When P-3m1 Co2AlSi2(0001) on I41/amd HfSiO4(100) is calculated with r²SCAN+rVV10 with HSE06 band edges (remark: this method failed a lab check: a barrier's change between two metals on one substrate), the n-type SBH is 2.28 eV and the p-type SBH is 5.01 eV. When I4/mmm TiAl3(001) on F-43m ZnSe(110) is calculated with r²SCAN+rVV10 with HSE06 band edges (remark: this method failed a lab check: a barrier's change between two metals on one substrate), the n-type SBH is 0.554 eV and the p-type SBH is 1.79 eV. When P213 CoSi(110) on F-43m GaSb(110) is calculated with r²SCAN+rVV10 with HSE06 band edges (remark: this method failed a lab check: a barrier's change between two metals on one substrate), the n-type SBH is 0.401 eV and the p-type SBH is 0.214 eV. We ran r²SCAN with HSE06 band edges on AuGa2 deposited on Ga2AsSb(001) (remark: this method failed a lab check: a barrier's change between two contacts on one III–V crystal; this method failed a lab check: a barrier's change between two nitrides or other such compounds on Si or Ge) and found that its n-type SBH is 0.27 eV and its p-type SBH is 0.14 eV.